Experimentally, ZnGeN2 (orthorhombic, Pna21) has a band gap of 3.3 eV (direct). When ZnGeN₂ (Pna2₁) is calculated with DFT-HSE06, the calculated band gap with SOC is 3.29 eV. When Dy₀.₈Zr₀.₂O₁.₆ on GaN is calculated with DFT-r2SCAN (remark: a learned potential made the glass), the dielectric film density is 7.781 g/cm³ and the ion-clamped dielectric constant of the insulator is 4.017. When Nb₂RhIr (P4/mmm) is calculated with DFT-r2SCAN, the Fermi-level DOS projected onto Nb 4d orbitals (per eV per Nb atom) is 0.95, the Fermi-level DOS projected onto Rh 4d orbitals (per eV per Rh atom) is 0.42 and the Fermi-level DOS projected onto Ir 5d orbitals (per eV per Ir atom) is 0.41. We ran DFT-r2SCAN on a Ti_V center in CaVO₂ (C2/m) (1 out of 8) (remark: doubtful) and found that its net spin magnetisation per cell is 1 μ_B.